Simulation summary

Q: What does HSE12+SOC give for CuAuHf (No. 129)?
A: The unit cell volume (Z = 2) is 101.0 Å³.

Task: estimate the DFT (PBE) result for YbCsI3 (No. 62).
Answer: volume of the unit cell (Z = 4) 943.0 Å³

Task: estimate the HSE06 hybrid DFT result for PdSe2 (palladium diselenide) (No. 15).
Answer: unit-cell volume (Z = 4) 254.6 Å³

Q: What does r2SCAN meta-GGA give for ScAlSi (I41md)?
A: The unit cell volume (Z = 4) is 220.6 Å³.

Q: What does r2SCAN meta-GGA give for Co5Sc2B4 (No. 69)?
A: The unit-cell volume is 454.5 Å³ and the number of formula units Z is 4.

Q: What does rVV10 give for GaSeI (No. 12)?
A: The conventional cell volume is 382.6 Å³ and the number of atoms in the cell is 12.

Task: estimate the DFT (PBEsol) result for InTlLaAsSe4 (No. 10).
Answer: volume of the unit cell 220.4 Å³ and number of atoms in the cell 8

Q: What does SevenNet-l3i5 (machine-learned potential) give for VTi2ZrHfN5 (No. 44)?
A: The volume of the unit cell is 209.8 Å³ and the number of atoms in the cell is 20.

Q: What does r2SCAN meta-GGA give for Sc3PS2 (No. 71)?
A: The conventional cell volume is 217.1 Å³ and the number of formula units Z is 2.

Q: What does r2SCAN meta-GGA give for Zn2TiGe (No. 123)?
A: The cell volume V (Z = 1) is 58.76 Å³.

Task: estimate the HSE06 hybrid DFT result for Al4Be15O21 (No. 157).
Answer: cell volume (40 atoms) 294.4 Å³

Q: What does MACE-MPA-0 (machine-learned potential) give for beta-Ge3N4 (P63/m)?
A: The cell volume V is 177.3 Å³ and the number of atoms in the cell is 14.

Q: What does DFT (PBEsol) give for B5PBi2Sb2 (No. 119)?
A: The conventional cell volume is 347.4 Å³ and the number of atoms in the cell is 20.

Task: estimate the r2SCAN meta-GGA result for Sn2CuCo (No. 164).
Answer: unit cell volume (Z = 1) 70.40 Å³

Q: What does r²SCAN+U+rVV10 give for Cr2In3Br9 (No. 156)?
A: The unit cell volume (Z = 2) is 817.9 Å³.

Task: estimate the SCAN result for GaCr3O (No. 221).
Answer: cell volume V (5 atoms) 54.70 Å³ and volume per atom 10.94 Å³